formula  symmetry  case  theory  mean radial shift ⟨Δr⟩ of the defect's first neighbours (negative if inward) [Å]  largest atomic shift in the host crystal [Å]
Mo2S3Se  No. 26  Se_S[0] (site 2 of 3), 24-atom host supercell  r2SCAN+D3(BJ)  0.020  0.021